Mg3Y3RhCuZn (P-62m) was studied in PET-OMat-S (machine-learned potential), where its GH equals 24.99 GPa, its polycrystalline Young's modulus (Hill) equals 65.57 GPa, its highest Γ-point phonon frequency of the simulation cell equals 278.4 cm⁻¹, its energy difference ΔE with respect to the P-6 ordered configuration equals 5.454 meV/atom, its Voigt-Reuss-Hill Poisson ratio ν_VRH equals 0.312 and its longitudinal acoustic velocity (polycrystalline average) equals 4.342 km/s.

Within DFT (PBEsol), BeCaSnSiP4 (I-4) is found to have a GH of 6.24 GPa, a polycrystalline Young's modulus (Hill) of 18.15 GPa, an elastic stiffness constant C11 of 76.40 GPa, an elastic stiffness constant C12 of 55.99 GPa and an elastic stiffness constant C13 of 59.60 GPa.

Rb3KCu2Sb2 (Pm) was studied in PET-MAD-S 1.6+D3(BJ) (machine-learned potential) (remark: doubtful: it relaxed to a cell whose proportions differ from the given one's by over 8%), where its GH equals 7.01 GPa, its polycrystalline Young's modulus (Hill) equals 18.75 GPa, its Voigt-Reuss-Hill Poisson ratio ν_VRH equals 0.338, its longitudinal acoustic velocity (polycrystalline average) equals 2.645 km/s, its polycrystalline shear wave velocity equals 1.309 km/s and its Debye temperature from elastic constants equals 135.3 K.

Within MACE-MPA-0 (machine-learned potential), LiYAuAl (F-43m) is found to have a GH of 32.19 GPa, a polycrystalline Young's modulus (Hill) of 86.02 GPa, an elastic stiffness constant C11 of 128.3 GPa, an elastic stiffness constant C12 of 67.17 GPa, an elastic stiffness constant C44 of 33.30 GPa and a Voigt-Reuss-Hill Poisson ratio ν_VRH of 0.336.